Task: estimate the r2SCAN+rVV10 result for the rock salt-type TaC(110)/CuPd(110) interface.
Answer: interfacial cleavage energy 3.98 J/m², W_adh (upper limit 2 × metal surface energy) 3.90 J/m², equilibrium wetting angle θeq 0 ° and interfacial distance 1.94 Å

Q: What does r2SCAN+rVV10 give for orthorhombic Sb2Se3(100) deposited on cubic ScAuSn(110)?
A: The work of separation (WoS) is 1.31 J/m², the minimum interfacial distance is 2.63 Å and the interface dipole is 0.24 eV.

Task: estimate the r2SCAN+rVV10 result for F-43m InP(110) on Cmc21 BaZnF4(010).
Answer: work of separation (WoS) 0.701 J/m², minimum interfacial distance 2.33 Å and interface dipole 1.09 eV

Task: estimate the r2SCAN+rVV10 result for orthorhombic TiSi(110) deposited on cubic LaRh2(100).
Answer: work of separation (WoS) 3.32 J/m², minimum interfacial distance 2.23 Å and ΔΦ (TiSi relative to LaRh2) 0.211 eV

Q: What does r2SCAN+rVV10 give for orthorhombic Na2PtO2(011) deposited on cubic InP(110)?
A: The work of separation (WoS) is 0.430 J/m², the minimum interfacial distance is 2.77 Å and the interface dipole is -1.98 eV.

Q: What does r2SCAN+rVV10 give for the rhombohedral MoB2-type MoB2(01−12)/Ga(010) interface?
A: The interfacial cleavage energy is 2.80 J/m², the equilibrium wetting angle θeq is 0 ° and the interfacial distance is 1.40 Å.

Task: estimate the r2SCAN+rVV10 result for TiSi2(021) (Cmcm) deposited on antifluorite Na2Te(110), coincidence cell 2 (remark: this method failed a lab check: work of separation).
Answer: work of separation (WoS) 0.608 J/m²

Q: What does r2SCAN+rVV10 give for MoSi2-type TaNi2(001) deposited on rhombohedral AlF3(01-12) (remark: this method failed a lab check: work of separation)?
A: The work of separation (WoS) is 0.59 J/m².

Q: What does r2SCAN+rVV10 give for the MnP-type NiGe(111)/Sb(0001) interface?
A: The interfacial cleavage energy is 0.88 J/m², the equilibrium wetting angle θeq is 0 ° and the interfacial distance is 2.01 Å.

Q: What does r2SCAN+rVV10 give for Td-WTe2(001) deposited on rhombohedral Sr2NBr(10-14) (remark: this method failed a lab check: work of separation)?
A: The work of separation (WoS) is 0.434 J/m².

Task: estimate the r2SCAN+rVV10 result for emplectite BiCuS2(001) deposited on P-AuBr(001).
Answer: work of separation (WoS) 0.21 J/m², minimum interfacial distance 3.17 Å and interface dipole 0.09 eV

Task: estimate the r2SCAN+rVV10 result for tetragonal AgTaF6(001) deposited on cubic Sc2O3(100).
Answer: work of separation (WoS) 1.75 J/m², minimum interfacial distance 1.87 Å and interface dipole 1.27 eV

Q: What does r2SCAN+rVV10 give for Pm-3n Cr3Si(100) on Pa-3 MgSe2(100) (remark: this method failed a lab check: work of separation)?
A: The work of separation (WoS) is 2.88 J/m².

Q: What does r2SCAN+rVV10 give for fcc Cu(110) deposited on perovskite GdScO3(100) (remark: this method failed a lab check: work of separation)?
A: The work of separation (WoS) is 1.41 J/m².

Task: estimate the r2SCAN+rVV10 result for Mo(110) on ZnGa2O4(001) (spinel structure) (remark: this method failed a lab check: a work of adhesion's change between two substrates).
Answer: interfacial cleavage energy 1.63 J/m², W_adh (upper limit 2 × metal surface energy) 1.63 J/m² and equilibrium wetting angle θeq 121 °

Task: estimate the r2SCAN+rVV10 result for orthorhombic YGe(001) deposited on cubic Cs2PtCl6(100) (remark: this method failed a lab check: work of separation).
Answer: work of separation (WoS) 0.44 J/m²